DFT results

Formula & Symmetry & Method & Increase in Raman shift of the highest-energy Raman-allowed mode under a linear compression of 1% [cm^-1] \\
\hline
fluorite-type CoSi2 & Fm-3m & r2SCAN & 21.2 \\